Sc3Sb2Te (space group No. 15); SCAN+rVV10 (remark: doubtful: it includes the strain energy of another functional's geometry); energy per atom referenced to the Immm atomic arrangement 0.013 meV per atom
Ba2SrO3 (space group No. 12), C2 ordering; HSE06 hybrid DFT; energy per atom referenced to the Immm atomic arrangement -0.324 meV per atom
AgSn2Se3 (space group C2/m), C2/m order; WC (remark: doubtful: it includes the strain energy of another functional's geometry); energy per atom referenced to the Immm atomic arrangement 1.812 meV per atom